Calculated properties

| Crystal | Symmetry | System | Functional | Remark | Result |
|---|---|---|---|---|---|
| ordered MoS0.5Te1.5 | P-6m2, hexagonal | P3m1 order with 12% unlike pairs | rev-vdW-DF2 | - | density 7.182 g/cm³; mean distance to the nearest neighbour 2.655 Å; lattice constant a 3.440 Å; lattice constant c 27.38 Å |
| ordered Ga0.2Sc0.8N | R-3m, rhombohedral | - | r2SCAN meta-GGA | - | density 4.801 g/cm³; mean distance to the nearest neighbour 2.220 Å; lattice constant a 3.162 Å; lattice constant c 38.29 Å; mean distance from the Ga site to its 6 nearest neighbours 2.173 Å |
| Y8Al7RhO24 | P-1, triclinic | - | r2SCAN0 | - | density 5.65 g/cm³; energy above competing phases 8 meV/atom |
| CeTh6HfO16 | F-43m, cubic | - | r2SCAN meta-GGA | - | density 9.54 g/cm³; energy above competing phases 46 meV/atom; cohesive energy 7.85 eV/atom |
| amorphous HfO2–TiO2–La2O3 (80.4 mol% HfO2, 13.8 mol% TiO2, 5.8 mol% La2O3) | - | - | r2SCAN+rVV10 | a learned potential made the glass | density 8.47 g/cm³ |
| SrHg2F8 | I-4, tetragonal | - | r2SCAN meta-GGA | - | density 6.52 g/cm³; energy above competing phases 24 meV/atom; cohesive energy 2.94 eV/atom |
| amorphous (HfO2)0.56(BaO)0.44 | - | - | r2SCAN+rVV10 | a learned potential made the glass | density 7.246 g/cm³; Young's modulus 75.972 GPa; mean coordination of the cations 6.302; mean bond length 2.411 Å; formation energy -3.532 eV/atom |
| BaSc(PO4)2 | P-3m1, trigonal | - | r2SCAN meta-GGA | - | density 3.45 g/cm³ |
| ordered In0.75Al0.25P | I-42m, tetragonal | - | r2SCAN meta-GGA | - | density 4.23 g/cm³; energy above competing phases 3 meV/atom; cohesive energy 3.51 eV/atom |
| LaPtI | P213, cubic | - | r2SCAN meta-GGA | - | density 7.96 g/cm³; energy above competing phases 325 meV/atom; cohesive energy 4.79 eV/atom |
| Ti4NbN4 | I4/m, tetragonal | - | r2SCAN meta-GGA | - | density 5.89 g/cm³; energy above competing phases 31 meV/atom; cohesive energy 6.63 eV/atom; states at Fermi level 0.43 per eV per atom |
| amorphous Co90Nb10 | - | - | r2SCAN meta-GGA | a learned potential made the glass | density 8.910 g/cm³; mean coordination 12.575; mean bond length 2.548 Å; formation energy 0.093 eV/atom |